Calculated properties

* IrSc3O in Cmcm, orthorhombic: the bands' velocities (r2SCAN, with PBEsol's spin-orbit correction) plasma energy in r2SCAN, with any correction for spin-orbit coupling 2.04 eV